DFT results

PtCuLaSrO6 in R3, rhombohedral; r2SCAN; cell volume V (hexagonal axes) 364.8 Å³; number of atoms in the cell 30; volume per atom 12.16 Å³
RbK3O2 in P-4m2; optPBE-vdW; cell volume V 141.2 Å³; number of formula units Z 1
Pb3SnS4 in C2/m; GAM; cell volume (16 atoms) 452.6 Å³; volume per atom 28.29 Å³
Mo3Ti in P4/mmm, tetragonal; LDA; unit cell volume 60.05 Å³; number of formula units Z 1; volume per atom 15.01 Å³